formula	symmetry	case	theory	remark	result
triclinic InGaAl4P6	No. 1	-	r2SCAN+D3(BJ)	doubtful: it includes the strain energy of another functional's geometry	formation energy -0.6 eV per atom
triclinic dysprosium copper tungsten oxide (DyCuW$_2$O$_8$)	P-1	-	r2SCAN shifted to the HSE06 gap	4f levels left out	calculated offset of the absorption onset above the band gap 0.21 eV; direct absorption onset at α = 10 μm⁻¹ 3.06 eV; α$_{dir}$(589 nm) 0.00 per μm; ideal solar conversion efficiency of a 0.5 micron thick PV cell without phonon-assisted absorption 9.6 %
cubic ordered Mg$_{0.25}$Hg$_{0.75}$Te	P-43m	(100) facet	r2SCAN+rVV10	-	E$_{surf}$ 0.2 J/m²
monoclinic ZnAsF$_5$	C2/c	-	r²SCAN	-	frequency of the highest phonon mode 661 cm-1; highest Γ-point LO phonon wavenumber 661 cm-1; average phonon wavenumber 259 cm-1; Debye temperature from the mean phonon frequency 497 K; widest phononic band gap 0 cm-1; ZPE 48.1 meV per atom
monoclinic TlMn$_2$SbCl$_8$	C2/m	antimony-121 Mössbauer spectra	r2SCAN+rVV10	-	Sb IS vs. InSb -10.54 mm/s; quadrupole coupling eQV_zz at the Sb site 0.39 mm/s; EFG tensor eigenvalue V$_{zz}$ for Sb -0.88 ×10²¹ V/m²; asymmetry parameter of the electric field gradient at Sb 0.45
orthorhombic Sr$_3$LaZnRuO$_8$	Amm2	-	r2SCAN shifted to the HSE06 gap	-	index of refraction along a at a wavelength of 589 nm 2.31; index of refraction for b-polarized light (589 nm) 2.30; index of refraction for c-polarized light (589 nm) 2.26
monoclinic bismuth chromium iodide (BiCrI$_6$)	C2	-	rVV10	-	formation energy -0.8 eV per atom
rock-salt CsBr	Fm-3m	electrons	r2SCAN+SOC	-	maximum PF/τ at 300 K with a Seebeck coefficient of at least 100 μV/K in magnitude 2.6 ×10¹⁰ W/(m K² s); maximum PF/τ at 600 K with a Seebeck coefficient of at least 100 μV/K in magnitude 7.3 ×10¹⁰ W/(m K² s)
monoclinic mercury scandium iodide (HgScI$_3$)	C2/m	-	r2SCAN+rVV10	-	V/N 41 Å³/atom
USi2	I41/amd	-	r²SCAN	-	shortest Si–Si distance 2.33 Å; U–Si nearest-neighbor distance 3.03 Å
triclinic cesium titanium tin chloride (CsTiSn$_2$Cl$_8$)	P-1	-	HSE	-	maximum absolute local magnetic moment on Ti (atomic-sphere integration) 0.81 Bohr magnetons
NaBa3IrO6	R-3c	-	r²SCAN	-	√⟨u_c²⟩ of O at 298 K 0.087 Å; root-mean-square displacement of oxygen perpendicular to the c axis at 298 K 0.091 Å
Ba4Pb3BiO12	P2/m	-	r²SCAN	-	net spin moment 0.0 Bohr magnetons per atom
a-HfO$_2$–La$_2$O$_3$–ZrO$_2$ (72.2 mol% HfO$_2$, 18.3 mol% La$_2$O$_3$, 9.5 mol% ZrO$_2$)	-	-	r2SCAN+rVV10	a learned potential made the glass	k$_{min}$(300 K) in the Cahill-Pohl model 0.83 W/m·K; Cahill-Pohl minimum thermal conductivity at high temperature 0.90 W/m·K; longitudinal speed of sound 4.52 km s⁻¹; transverse sound velocity v$_t$ 2.39 km s⁻¹
orthorhombic nickel boride (Ni$_2$B)	Pnma	(001) facet, 6.2 Å film	r2SCAN+rVV10	-	vacuum work function 4.9 eV
cubic MgTiCu$_2$ intermetallic	Fm-3m	-	r²SCAN	-	unscreened plasma energy of the conduction electrons 4.28 eV; lowest plasmon energy 14.12 eV; Q$_{LSP}$ (−ε′/ε″) at 633 nm 0.22; solar absorptivity of the opaque material 44 %; luminous transmittance of a 10 nm thick film 36 %; mean imaginary dielectric constant ε₂ due to interband transitions at wavelengths of 800 to 2500 nm 34